We ran DFT-PBEsol on I2Rb in No. 139 and found that its lowest optical phonon frequency at Γ (imaginary shown as negative) is 13.55 1/cm.
We ran DFT-r2SCAN on Ba3BiO9Te2 in No. 164 and found that its plasma frequency ωp is 2.64 eV, its vF,rms is 6.62 ×10⁵ m/s, its figure of merit ρ0λ is 47.5 ×10⁻¹⁶ Ω m², its smallest intraband plasma frequency is 2.44 eV, its highest plasma frequency ωp in any direction is 2.73 eV and its resistivity–mean free path product along the best axis is 44.5 ×10⁻¹⁶ Ω m².
We ran DFT-r2SCAN on Ru2VZn in No. 123 and found that its average volume per atom is 13 A^3/atom.
We ran DFT-HSE06 on a H vacancy in H12K2N6Sn in No. 148 (18f site, fractional coordinates 0.04, 0.76, 0.3) and found that its (1+/0) defect level above the top of the valence band is 2.15 eV, its donor ionization energy (1+/0) is 1.69 eV, its acceptor ionization energy (0/1-) is 2.79 eV and its (0/1-) defect level below the bottom of the conduction band is 1.05 eV.
We ran DFT-r2SCAN on tetragonal palladium sulfide and found that its band-gap shift per unit pressure is 5.3 meV/GPa, its calculated band gap volume deformation potential is -0.66 eV, its calculated logarithmic volume derivative of the minimum direct bandgap is -1.05 eV and its incompressibility K is 124 GPa.
When AuGa4Ir3Sr2 in No. 115 is calculated with DFT-r2SCAN (remark: metallic, and in good metals electrons carry most of the heat), the K/G is 4.19, the longitudinal sound velocity vL is 3.74 km s⁻¹, the shear wave velocity is 1.59 km s⁻¹, the average sound velocity is 1.80 km s⁻¹, the Debye temperature (ΘD) is 199 K and the κ_min is 0.53 W/m·K.
We ran r²SCAN with hybrid band edges on the interface between amorphous NbTbO4 and GaN (remark: a learned potential made the glass; this method failed a lab check: barrier for electrons; 4f levels left out) and found that its conduction band offset (CBO, NbTbO4 relative to GaN) is 0.913 eV.
We ran DFT-r2SCAN on Hf2Si in P6222 and found that its total magnetic moment per atom is 0.0 μ_B/atom.
When the (110) surface of InGa3As4 in P-43m (ending in InGaAs2 over Ga2As2, from the bulk band edges) is calculated with DFT-HSE06, the surface ionisation energy is 5.2 eV.
When Ga2O9V4 in No. 15 is calculated with r²SCAN+U, the formation energy per atom is -2.4 eV/atom.
We ran r²SCAN+U on BaCo2(PO4)2 in P-3 and found that its Néel point is 1.8 K, its mean-field ordering temperature is 6.0 K, its Curie–Weiss θ is -10 K, its magnon band width is 0.85 meV and its max. magnon speed is 0.21 km s⁻¹. Measurements on BaCo2(PO4)2 (trigonal BaMg2(AsO4)2 type, R-3) find a Néel temperature of 7 K (polycrystal, collinear antiferromagnetic structure, k = [1/2,0,kz], coexisting with helical one).
When electron carriers in N7P3Sc2 in No. 113 is calculated with HSE06 with spin–orbit coupling, the (S²σ/τ)_max at T = 300 K is 4.1 ×10¹⁰ W/(m K² s), the (S²σ/τ)_max at T = 600 K is 10 ×10¹⁰ W/(m K² s) and the (S²σ/τ)_max at T = 900 K is 15 ×10¹⁰ W/(m K² s).
When B2GaNi8 in No. 12 is calculated with DFT-r2SCAN, the elastic constant C11 is 339 GPa, the elastic constant C12 is 148 GPa, the elastic constant C13 is 178 GPa, the elastic constant C22 is 386 GPa, the elastic constant C23 is 150 GPa and the elastic constant C33 is 325 GPa.
When IrO6Rb2Sr2 in No. 12 is calculated with DFT-r2SCAN, the total magnetic moment per atom is 0.0 μ_B/atom.
We ran r²SCAN+rVV10 shifted to the HSE06 gap on K2SiTe4Zn in No. 121 and found that its long-wavelength refractive index is 2.57, its ε∞ is 6.58, its n(589 nm) is 2.86, its optical birefringence (λ → ∞) is 0.285, its birefringence at a wavelength of 589 nm is 0.355 and its threshold energy for direct absorption of 1 per micrometer is 2.39 eV.
When C16H14N4OS in No. 2 is calculated with r²SCAN+rVV10, the effective mass of electrons at an angle of 20° to [110] is 8.1 m_e and the effective mass of electrons at an angle of 3° to [1−10] is 18 m_e.
We ran r²SCAN shifted to the HSE06 gap on NaTm(SO4)2 in P21/m and found that its refractive index at 589 nm for light polarized along b is 1.61, its real part of the refractive index at 589 nm with the electric field 32° off the a axis is 1.62 and its principal refractive index at 589 nm (axis inclined 39° to c) is 1.67.
When a native Al interstitial in AlGa3O6 in No. 2 (optimal growth conditions for forming the defect) is calculated with r²SCAN with HSE06 band edges (remark: further charges may be stable), the ΔHf (EF = E_VBM + Eg/2) is 2.13 eV.
When a sheet of Zr2TaSe6 in R-3 (1 layer) is calculated with r²SCAN+rVV10+SOC, the vacuum work function is 5.1 eV.
We ran SCAN+rVV10 on F8HfSn2 in No. 12 (biaxially strained by +1.5% in the (001) plane) (remark: doubtful: it relaxed to a cell whose proportions differ from the given one's by over 8%) and found that its average volume per atom is 16 A^3/atom.
We ran DFT-r2SCAN on LaRh3Ge2 in P6/mmm and found that its average imaginary part of the interband relative permittivity (800–2500 nm) is 30.
We ran DFT-r2SCAN on Cd3O2S in No. 9 and found that its ε∞ is 6.55, its ε_ionic is 5.12, its index of refraction (n) is 2.56, its linear birefringence is 0.067, its below-bandgap Fresnel reflectance is 0.192 and its αe is 17.5 Å³ per formula unit.
We ran r²SCAN shifted to the HSE06 gap on AsBaCdF in No. 129 and found that its calculated absorption onset relative to the band gap is 0.36 eV, its threshold energy for direct absorption of 10 per micrometer is 2.69 eV, its optical absorption coefficient for vertical transitions at a wavelength of 589 nm is 2.1 per μm and its maximum theoretical PV efficiency for a 0.5-micrometer-thick absorber (direct absorption only) is 17.5 %.
We ran DFT-r2SCAN on CuGa5 in No. 11 and found that its optical absorption per unit volume of a small spherical particle in water between 400 and 700 nm is 7.2 μm²/μm³ and its optical absorption per unit volume of a small spherical particle in water between 700 and 1350 nm is 2.6 μm²/μm³.